With DFT (PBEsol), we obtain for rhombohedral Sn4SSeTe2 [R3m] a cell volume (hexagonal axes) of 667.9 Å³ and a number of formula units Z of 3. With r2SCAN meta-GGA, we obtain for orthorhombic TaNaB2O6 [Pna21] a cell volume (40 atoms) of 507.6 Å³.